DFT results

* orthorhombic VLi3O4 (space group Pmn21), gap: G0W0: the Bethe-Salpeter equation (on r2SCAN's bands) Eb^BSE (lowest singlet exciton) 2.813 eV, E(first bright exciton) − E(S1) 297 meV, E(first non-dark singlet) − E(S1) 292 meV, energy of the lowest singlet exciton relative to the lowest triplet 384.0 meV